1. K2GeAs2 (Ibam, No. 72), positive charge carriers (holes): HSE06 + spin-orbit coupling Seebeck coefficient at 600 K (doping 1e+18 per cm³) 676 μV/K, Seebeck coefficient at 600 K (doping 1e+19 per cm³) 478 μV/K, Seebeck coefficient at 600 K (doping 1e+20 per cm³) 285 μV/K, Seebeck coefficient at 600 K (doping 1e+21 per cm³) 118 μV/K
2. amorphous Ge9In7Te72S12: r²SCAN+rVV10 (remark: a learned potential made the glass) harmonic heat capacity (500 K) 0.223 J/(g K), harmonic heat capacity (600 K) 0.224 J/(g K)
3. interface between ZrIr3 and SiGe (110): r2SCAN meta-GGA interface energy -0.08 J/m²
4. K2Ac2Ti3O10 (I4/mmm): r2SCAN meta-GGA electron mass (in the ab plane) 0.47 m_e
5. PrPd4Sb2 (P4_2/mnm, No. 136): r2SCAN meta-GGA (remark: 4f moments left out) magnetic moment 0.0 μB/atom
6. Hf3Zr3MnBi2 (P-62m): r2SCAN meta-GGA quadrupole coupling size (Zr) 31.2 MHz, highest NQR line (Zr) 8.74 MHz, field gradient Vzz (Mn) 2.48 ×10²¹ V/m², field gradient's asymmetry (Mn) 0.10, quadrupole coupling size (Mn) 19.8 MHz, highest NQR line (Mn) 5.92 MHz
7. holmium oxychloride (P4/nmm, No. 129): r2SCAN meta-GGA (remark: 4f levels left out) energy above hull 24 meV/atom, density 7.24 g/cm³
8. Ga3P2As (P3m1), Al substituting for Ga (site 2 of 6), 1 in 24: PET-OMat-S (machine-learned potential) substitution energy -0.4 eV
9. Ag2Mg3F8 (C2/m): r2SCAN meta-GGA electron Frohlich coupling 3.71, electron polaron binding 183 meV, electron polaron mass 1.4 m_e, mean longitudinal polar phonon 47 meV
10. tetragonal TmAgTe2: MGGAC magnetic moment 0.5 μB/atom
11. C19H18O (C2, No. 5): r²SCAN+rVV10 shifted to the HSE06 gap refractive index at 589 nm (at 38° from c) 1.81, refractive index at 589 nm (at 49° from a) 2.03, refractive index at 589 nm (along b) 2.09
12. Ba8HfTi7O24 (I4mm, No. 107): r2SCAN meta-GGA calculated non-polar reference's band gap 2.22 eV